Calculations on B₄ScU [P6/mmm] with PBEsol, harmonic yield a S_vib (298 K, PBEsol) of 84.6 J/(mol K), a lowest phonon frequency at cell-doubling q-points (PBEsol, negative if imaginary) of 81 cm⁻¹, a PBEsol wavenumber of the highest mode at q = 0 with no LO-TO correction of 845 cm⁻¹, an average phonon wavenumber in GGA-PBEsol of 476 cm⁻¹, a PBEsol zero-point energy of 88.4 meV/atom and a ratio of upper to lower edge frequency of the lowest phonon band gap (PBEsol, 1 if no gap) of 1.17.